formula & space group & method & result \\
\hline
Zr$_2$FeCu & Fm$\bar{3}$m & DFT-r2SCAN & imaginary part of the interband dielectric function at 3 eV 15; imaginary part of the interband dielectric function at 5 eV 8.4 \\
TaPd$_6$Cu & P4/mmm & DFT-r2SCAN & imaginary part of the interband dielectric function at 0.5 eV 28; imaginary part of the interband dielectric function at 0.75 eV 18; imaginary part of the interband dielectric function at 1 eV 22; imaginary part of the interband dielectric function at 1.25 eV 27; imaginary part of the interband dielectric function at 1.5 eV 33; imaginary part of the interband dielectric function at 2 eV 44 \\
Fe$_4$Co & I4/mmm & DFT-r2SCAN & imaginary part of the interband dielectric function at 3 eV 17; imaginary part of the interband dielectric function at 5 eV 5.7 \\
SrGa$_2$AlGe & Imm2 & DFT-r2SCAN & imaginary part of the interband dielectric function at 3 eV 18; imaginary part of the interband dielectric function at 5 eV 5.9 \\
Sc$_2$NiGa$_8$ & P4/mmm & DFT-r2SCAN & imaginary part of the interband dielectric function at 0.5 eV 49; imaginary part of the interband dielectric function at 0.75 eV 40; imaginary part of the interband dielectric function at 1 eV 38; imaginary part of the interband dielectric function at 1.25 eV 34; imaginary part of the interband dielectric function at 1.5 eV 31; imaginary part of the interband dielectric function at 2 eV 32 \\
BaZrZnAs$_3$ & P2$_1$/m & r2SCAN+rVV10 & imaginary part of the interband dielectric function at 3 eV 7.7; imaginary part of the interband dielectric function at 5 eV 11 \\
Y$_4$Pt$_2$Zn$_5$ & P2/m & DFT-r2SCAN & imaginary part of the interband dielectric function at 0.5 eV 117; imaginary part of the interband dielectric function at 0.75 eV 55; imaginary part of the interband dielectric function at 1 eV 34; imaginary part of the interband dielectric function at 1.25 eV 23; imaginary part of the interband dielectric function at 1.5 eV 18; imaginary part of the interband dielectric function at 2 eV 12 \\
Y3Cu2In & P4/mmm & DFT-r2SCAN & imaginary part of the interband dielectric function at 3 eV 13; imaginary part of the interband dielectric function at 5 eV 7.6 \\